Computed values

Formula & Space group & Theory & Electronic DOS at the Fermi energy [per eV per atom] \\
\hline
La-Pd-Al compound La$_4$PdAl & P2$_1$/m & r2SCAN & 1.00 \\
Ti-Ni-Pd-In compound TiNiPdIn & F-43m & r2SCAN & 0.86 \\
Tb5Rh4Ge10 & P4/mbm & r2SCAN & 0.35 \\
strontium germanide SrGe$_3$ & I4/mmm & r2SCAN & 0.38 \\
Y-Mn-Ni compound Y$_3$Mn$_2$Ni$_7$ & R-3m & r2SCAN & 0.55 \\
TaNb2Ru5 & Pbam & r2SCAN & 0.36 \\
Ag-Zn-Al compound Ag$_2$Zn$_2$Al & C2/c & r2SCAN & 0.22 \\
scandium vanadium silicide Sc$_2$V$_4$Si$_5$ & Ibam & r2SCAN & 0.23 \\
Mn2TaGa & P4/mmm & r2SCAN & 0.58 \\
Co3PdPt4 & Cmmm & r2SCAN & 0.63 \\
La-Ir-Zn compound La$_3$Ir$_4$Zn$_4$ & Immm & r2SCAN & 0.38 \\
Ba2Ni4Ga3Ge & P-4m2 & r2SCAN & 0.65 \\